First-principles data

We ran DFT (r2SCAN) on HfNb3B4 [Pmm2] and found that its plasma frequency is 3.66 eV, its rms band velocity at the Fermi level is 5.12 ×10⁵ m/s, its resistivity–mean free path product (ρλ) is 19.9 ×10⁻¹⁶ Ω m², its lowest Drude plasma frequency is 2.97 eV, its maximum Drude plasma frequency is 4.47 eV and its product of bulk resistivity and mean free path (ρ<sub>0λ</sub>) along the optimal axis is 14.1 ×10⁻¹⁶ Ω m².
When the 99Ru Mössbauer spectrum of CoRu<sub>2</sub>B<sub>2</sub> [P4/mbm] is calculated with DFT (r2SCAN), the Ru Mössbauer isomer shift with respect to ruthenium metal is -0.29 mm/s, the quadrupole coupling eQV_zz at the Ru site is -0.29 mm/s, the V<sub>zz</sub> at the Ru nucleus is -3.76 ×10²¹ V/m² and the ruthenium electric field gradient (EFG) asymmetry parameter is 0.28.